Simulation summary

We ran r²SCAN with HSE06 band edges on a substitutional N impurity at the O site in orthorhombic ScLaO3 (8d site (0.2, 0.55, 0.7)) and found that its E_ZPL (electron capture, initial charge 0) is 3.73 eV.
We ran r²SCAN with HSE06 band edges on Ba on Cs's site in CsNbB2O6 in Pmn21 (remark: further charges may be stable) and found that its zero-phonon line for hole capture in charge state 0 is 3.93 eV, its reorganisation energy λ for hole capture by a centre of charge 0 is 1.02 eV, its mean phonon energy ħω for hole capture at q = 0 is 99 meV, its classical barrier for nonradiative hole capture in charge state 0 is 2.08 eV, its emission peak energy for radiative hole capture in charge state 0 is 2.91 eV and its luminescence band width at 300 K for capture of a hole by the defect with charge 0 is 0.76 eV.
When a substitutional N impurity at the O site in orthorhombic Mo3Y2O12 in Pba2, No. 32 (Wyck. 4c, x/a = 0.01, y/b = 0.37, z/c = 0.43) is calculated with r²SCAN with HSE06 band edges, the E_ZPL (electron capture, initial charge 0) is 2.69 eV, the d_FC (electron capture, initial charge state 0) is 1.02 eV, the average phonon energy for electron capture in charge state 0 is 71 meV, the lower bound on the electron–phonon coupling strength (Huang–Rhys S) for electron capture at defect charge 0 is 14.3, the classical barrier for nonradiative electron capture in the 0 charge state is 0.68 eV and the E_em (radiative e⁻ capture, initial charge 0) is 1.67 eV.
We ran r²SCAN+rVV10 with HSE06 band edges on the Se vacancy in monoclinic Sn2P2Se6 in P21/c, No. 14 (site multiplicity 4, Wyckoff letter e, coordinates 0.1 0.19 0.94) and found that its zero-phonon line for hole capture in charge state -2 is 1.11 eV, its reorganisation energy λ for hole capture by a centre of charge -2 is 0.42 eV, its mean phonon energy ħω for hole capture at q = -2 is 19 meV, its HR factor S, lower limit (h⁺ capture, charge state -2) is 21.6, its classical barrier for nonradiative hole capture in charge state -2 is 0.29 eV and its emission peak energy for radiative hole capture in charge state -2 is 0.69 eV.
When a substitutional N impurity at the O site in scheelite-type WBaO4 in I41/a, No. 88 is calculated with r²SCAN with HSE06 band edges, the E_ZPL (electron capture, initial charge 0) is 3.62 eV, the d_FC (electron capture, initial charge state 0) is 0.90 eV, the average phonon energy for electron capture in charge state 0 is 70 meV, the lower bound on the electron–phonon coupling strength (Huang–Rhys S) for electron capture at defect charge 0 is 12.9 and the E_em (radiative e⁻ capture, initial charge 0) is 2.72 eV.
When interstitial Ge in cubic Mg6GeO8 in Fm-3m, No. 225 is calculated with r²SCAN with HSE06 band edges (remark: further charges may be stable), the zero-phonon line for hole capture in charge state 0 is 5.12 eV, the reorganisation energy λ for hole capture by a centre of charge 0 is 1.36 eV, the mean phonon energy ħω for hole capture at q = 0 is 61 meV, the HR factor S, lower limit (h⁺ capture, charge state 0) is 22.3 and the emission peak energy for radiative hole capture in charge state 0 is 3.76 eV.
When Fe on Mg's site in Mg2Ga2SeS4 in P-3m1 is calculated with r²SCAN+rVV10 with HSE06 band edges, the E_ZPL (electron capture, initial charge +1) is 0.74 eV, the d_FC (electron capture, initial charge state +1) is 0.32 eV, the average phonon energy for electron capture in charge state +1 is 33 meV, the lower bound on the electron–phonon coupling strength (Huang–Rhys S) for electron capture at defect charge +1 is 9.8, the classical barrier for nonradiative electron capture in the +1 charge state is 0.14 eV and the E_em (radiative e⁻ capture, initial charge +1) is 0.42 eV.
When the Ge vacancy in hexagonal CuDy3GeSe7 in P63, No. 173 is calculated with r²SCAN with HSE06 band edges (remark: further charges may be stable), the E_ZPL (electron capture, initial charge +1) is 1.14 eV, the d_FC (electron capture, initial charge state +1) is 0.44 eV, the average phonon energy for electron capture in charge state +1 is 15 meV, the lower bound on the electron–phonon coupling strength (Huang–Rhys S) for electron capture at defect charge +1 is 29.7, the classical barrier for nonradiative electron capture in the +1 charge state is 0.28 eV and the E_em (radiative e⁻ capture, initial charge +1) is 0.70 eV.
When a substitutional Co impurity at the Cd site in CdSiP2 chalcopyrite is calculated with r²SCAN with HSE06 band edges, the zero-phonon line for hole capture in charge state -1 is 1.33 eV, the reorganisation energy λ for hole capture by a centre of charge -1 is 0.20 eV, the mean phonon energy ħω for hole capture at q = -1 is 30 meV, the HR factor S, lower limit (h⁺ capture, charge state -1) is 6.7, the classical barrier for nonradiative hole capture in charge state -1 is 1.58 eV and the emission peak energy for radiative hole capture in charge state -1 is 1.13 eV.
When a substitutional Fe impurity at the Hf site in triclinic ZrHf3O8 in P1, No. 1 (crystallographic site 1a located at 0.53, 0.5, 0.94) is calculated with r²SCAN with HSE06 band edges, the zero-phonon line for hole capture in charge state -2 is 3.56 eV, the reorganisation energy λ for hole capture by a centre of charge -2 is 0.83 eV, the mean phonon energy ħω for hole capture at q = -2 is 63 meV, the HR factor S, lower limit (h⁺ capture, charge state -2) is 13.2, the classical barrier for nonradiative hole capture in charge state -2 is 2.25 eV and the emission peak energy for radiative hole capture in charge state -2 is 2.73 eV.
We ran r²SCAN with HSE06 band edges on Ti on Y's site in YAG (Y3Al5O12) in Ia-3d and found that its zero-phonon line for hole capture in charge state 0 is 3.26 eV, its reorganisation energy λ for hole capture by a centre of charge 0 is 0.88 eV, its mean phonon energy ħω for hole capture at q = 0 is 70 meV, its HR factor S, lower limit (h⁺ capture, charge state 0) is 12.5, its classical barrier for nonradiative hole capture in charge state 0 is 1.61 eV and its emission peak energy for radiative hole capture in charge state 0 is 2.38 eV.
When a substitutional Pm impurity at the Sn site in monoclinic Sn9TiO20 in C2/m, No. 12 (4i Wyckoff site with reduced coordinates (0.2, 0, 0.2)) is calculated with r²SCAN with HSE06 band edges (remark: further charges may be stable), the E_ZPL (electron capture, initial charge 0) is 2.43 eV, the d_FC (electron capture, initial charge state 0) is 1.03 eV, the average phonon energy for electron capture in charge state 0 is 49 meV, the lower bound on the electron–phonon coupling strength (Huang–Rhys S) for electron capture at defect charge 0 is 21.0, the classical barrier for nonradiative electron capture in the 0 charge state is 0.47 eV and the E_em (radiative e⁻ capture, initial charge 0) is 1.40 eV.
When Mn on Cu's site in CuBSeS in Cc is calculated with r²SCAN with HSE06 band edges, the zero-phonon line for hole capture in charge state 0 is 1.72 eV, the reorganisation energy λ for hole capture by a centre of charge 0 is 0.10 eV, the emission peak energy for radiative hole capture in charge state 0 is 1.62 eV and the luminescence band width at 300 K for capture of a hole by the defect with charge 0 is 0.17 eV.
When an Y-on-W antisite in monoclinic WYN3 in C2/c, No. 15 is calculated with r²SCAN with HSE06 band edges, the zero-phonon line for hole capture in charge state +1 is 1.74 eV, the reorganisation energy λ for hole capture by a centre of charge +1 is 0.67 eV, the mean phonon energy ħω for hole capture at q = +1 is 113 meV, the classical barrier for nonradiative hole capture in charge state +1 is 0.42 eV, the emission peak energy for radiative hole capture in charge state +1 is 1.07 eV and the luminescence band width at 300 K for capture of a hole by the defect with charge +1 is 0.66 eV.
When interstitial Sr in monoclinic Sc2SrF8 in C2/m, No. 12 is calculated with r²SCAN with HSE06 band edges (remark: further charges may be stable), the zero-phonon line for hole capture in charge state +1 is 6.97 eV, the reorganisation energy λ for hole capture by a centre of charge +1 is 1.27 eV, the emission peak energy for radiative hole capture in charge state +1 is 5.70 eV and the luminescence band width at 300 K for capture of a hole by the defect with charge +1 is 0.67 eV.
When interstitial Cu in O1-NiO2 is calculated with r²SCAN+rVV10 with HSE06 band edges (remark: further charges may be stable), the zero-phonon line for hole capture in charge state +1 is 1.30 eV, the reorganisation energy λ for hole capture by a centre of charge +1 is 0.16 eV, the emission peak energy for radiative hole capture in charge state +1 is 1.14 eV and the luminescence band width at 300 K for capture of a hole by the defect with charge +1 is 0.21 eV.
When the B vacancy in beta-YB3H12 is calculated with r²SCAN with HSE06 band edges, the zero-phonon line for hole capture in charge state 0 is 4.77 eV, the emission peak energy for radiative hole capture in charge state 0 is 4.01 eV and the luminescence band width at 300 K for capture of a hole by the defect with charge 0 is 0.80 eV.
We ran r²SCAN+rVV10 with HSE06 band edges on the Sm vacancy in rhombohedral SmNaSe2 in R-3m, No. 166 (remark: further charges may be stable) and found that its E_ZPL (electron capture, initial charge +1) is 1.33 eV, its d_FC (electron capture, initial charge state +1) is 1.24 eV, its average phonon energy for electron capture in charge state +1 is 10 meV, its lower bound on the electron–phonon coupling strength (Huang–Rhys S) for electron capture at defect charge +1 is 126.7 and its classical barrier for nonradiative electron capture in the +1 charge state is 0.00 eV.
We ran r²SCAN with HSE06 band edges on the O vacancy in tetragonal GaSr2BaO4F in I4/mcm, No. 140 (remark: further charges may be stable) and found that its E_ZPL (electron capture, initial charge +1) is 2.94 eV, its d_FC (electron capture, initial charge state +1) is 1.15 eV, its average phonon energy for electron capture in charge state +1 is 48 meV, its lower bound on the electron–phonon coupling strength (Huang–Rhys S) for electron capture at defect charge +1 is 24.2, its classical barrier for nonradiative electron capture in the +1 charge state is 0.70 eV and its E_em (radiative e⁻ capture, initial charge +1) is 1.79 eV.
When the O vacancy in ZrCuSiAs-type ZnLaAsO is calculated with r²SCAN with HSE06 band edges (remark: further charges may be stable), the E_ZPL (electron capture, initial charge +2) is 0.78 eV, the d_FC (electron capture, initial charge state +2) is 0.48 eV, the average phonon energy for electron capture in charge state +2 is 29 meV, the lower bound on the electron–phonon coupling strength (Huang–Rhys S) for electron capture at defect charge +2 is 16.7 and the classical barrier for nonradiative electron capture in the +2 charge state is 0.05 eV.
We ran r²SCAN with HSE06 band edges on the In vacancy in cubic In2Ge2O7 in Fd-3m, No. 227 and found that its E_ZPL (electron capture, initial charge -2) is 1.59 eV, its d_FC (electron capture, initial charge state -2) is 1.23 eV, its average phonon energy for electron capture in charge state -2 is 59 meV, its lower bound on the electron–phonon coupling strength (Huang–Rhys S) for electron capture at defect charge -2 is 21.0 and its classical barrier for nonradiative electron capture in the -2 charge state is 0.03 eV.
When a substitutional vanadium impurity at the Cu site in rhombohedral CuGePS in R3m, No. 160 is calculated with r²SCAN with HSE06 band edges (remark: further charges may be stable), the E_ZPL (electron capture, initial charge +2) is 0.39 eV, the d_FC (electron capture, initial charge state +2) is 0.08 eV, the E_em (radiative e⁻ capture, initial charge +2) is 0.31 eV and the luminescence band width at 300 K for capture of an electron by the defect with charge +2 is 0.15 eV.
When a substitutional F impurity at the O site in corundum-type Nb2Mg4O9 (Wyckoff position 6f (0.29, 0, 0.25)) is calculated with r²SCAN with HSE06 band edges (remark: further charges may be stable), the zero-phonon line for hole capture in charge state 0 is 4.28 eV, the reorganisation energy λ for hole capture by a centre of charge 0 is 1.00 eV, the mean phonon energy ħω for hole capture at q = 0 is 81 meV, the HR factor S, lower limit (h⁺ capture, charge state 0) is 12.4, the classical barrier for nonradiative hole capture in charge state 0 is 2.69 eV and the emission peak energy for radiative hole capture in charge state 0 is 3.28 eV.
When a substitutional Li impurity at the Sr site in monoclinic Sr3B6O11F2 in P21, No. 4 (crystallographic site 2a located at 0.02, 0, 0.24) is calculated with r²SCAN with HSE06 band edges (remark: further charges may be stable), the E_ZPL (electron capture, initial charge 0) is 5.45 eV, the d_FC (electron capture, initial charge state 0) is 1.61 eV, the average phonon energy for electron capture in charge state 0 is 101 meV, the classical barrier for nonradiative electron capture in the 0 charge state is 2.27 eV, the E_em (radiative e⁻ capture, initial charge 0) is 3.83 eV and the luminescence band width at 300 K for capture of an electron by the defect with charge 0 is 0.97 eV.
When N on O's site in PbTiO3 in C2/c (site 8f at 0.1 0.44 0.92) is calculated with r²SCAN with HSE06 band edges, the E_ZPL (electron capture, initial charge 0) is 2.97 eV, the d_FC (electron capture, initial charge state 0) is 0.83 eV, the average phonon energy for electron capture in charge state 0 is 60 meV, the lower bound on the electron–phonon coupling strength (Huang–Rhys S) for electron capture at defect charge 0 is 13.9, the classical barrier for nonradiative electron capture in the 0 charge state is 1.37 eV and the E_em (radiative e⁻ capture, initial charge 0) is 2.14 eV.
We ran HSE06 on the O vacancy in rhombohedral Lu4Ba3O9 in R3, No. 146 (Wyckoff position 9b at (0.0, 0.54, 0.58)) (remark: further charges may be stable) and found that its zero-phonon line for hole capture in charge state +1 is 3.17 eV, its reorganisation energy λ for hole capture by a centre of charge +1 is 1.06 eV, its mean phonon energy ħω for hole capture at q = +1 is 37 meV, its HR factor S, lower limit (h⁺ capture, charge state +1) is 28.6, its classical barrier for nonradiative hole capture in charge state +1 is 1.05 eV and its emission peak energy for radiative hole capture in charge state +1 is 2.11 eV.
We ran r²SCAN with HSE06 band edges on Li on Ta's site in LiTa3O8 in C2/c (site 8f at 0.24 0.09 0.75) and found that its E_ZPL (electron capture, initial charge +1) is 3.22 eV, its d_FC (electron capture, initial charge state +1) is 1.49 eV, its average phonon energy for electron capture in charge state +1 is 76 meV, its lower bound on the electron–phonon coupling strength (Huang–Rhys S) for electron capture at defect charge +1 is 19.6, its classical barrier for nonradiative electron capture in the +1 charge state is 0.51 eV and its E_em (radiative e⁻ capture, initial charge +1) is 1.74 eV.
When a substitutional Cl impurity at the O site in cubic SrN2O6 in Pa-3, No. 205 is calculated with r²SCAN with HSE06 band edges, the zero-phonon line for hole capture in charge state -1 is 3.01 eV, the reorganisation energy λ for hole capture by a centre of charge -1 is 1.40 eV, the mean phonon energy ħω for hole capture at q = -1 is 58 meV, the HR factor S, lower limit (h⁺ capture, charge state -1) is 23.9, the classical barrier for nonradiative hole capture in charge state -1 is 0.47 eV and the emission peak energy for radiative hole capture in charge state -1 is 1.62 eV.
When interstitial W in zinc-blende CdS in F-43m is calculated with DD-RSH-CAM (remark: further charges may be stable), the E_ZPL (electron capture, initial charge +4) is 1.52 eV, the d_FC (electron capture, initial charge state +4) is 0.40 eV, the average phonon energy for electron capture in charge state +4 is 28 meV, the lower bound on the electron–phonon coupling strength (Huang–Rhys S) for electron capture at defect charge +4 is 14.1, the classical barrier for nonradiative electron capture in the +4 charge state is 0.80 eV and the E_em (radiative e⁻ capture, initial charge +4) is 1.12 eV.
We ran r²SCAN with HSE06 band edges on the Te vacancy in monoclinic Zn2MoO7Te in P21, No. 4 (remark: further charges may be stable) and found that its zero-phonon line for hole capture in charge state -2 is 2.64 eV, its reorganisation energy λ for hole capture by a centre of charge -2 is 1.10 eV, its mean phonon energy ħω for hole capture at q = -2 is 39 meV, its HR factor S, lower limit (h⁺ capture, charge state -2) is 28.3, its classical barrier for nonradiative hole capture in charge state -2 is 0.55 eV and its emission peak energy for radiative hole capture in charge state -2 is 1.55 eV.
We ran r²SCAN+rVV10 with HSE06 band edges on a substitutional Mo impurity at the vanadium site in alpha-V2O5 (remark: further charges may be stable) and found that its zero-phonon line for hole capture in charge state 0 is 2.68 eV, its reorganisation energy λ for hole capture by a centre of charge 0 is 0.51 eV, its mean phonon energy ħω for hole capture at q = 0 is 88 meV, its HR factor S, lower limit (h⁺ capture, charge state 0) is 5.8, its classical barrier for nonradiative hole capture in charge state 0 is 2.29 eV and its emission peak energy for radiative hole capture in charge state 0 is 2.17 eV.
We ran r²SCAN with HSE06 band edges on interstitial P in chalcopyrite-type BeSiP2 (remark: further charges may be stable) and found that its zero-phonon line for hole capture in charge state -1 is 1.22 eV, its reorganisation energy λ for hole capture by a centre of charge -1 is 0.19 eV, its mean phonon energy ħω for hole capture at q = -1 is 48 meV, its HR factor S, lower limit (h⁺ capture, charge state -1) is 3.9, its classical barrier for nonradiative hole capture in charge state -1 is 1.45 eV and its emission peak energy for radiative hole capture in charge state -1 is 1.04 eV.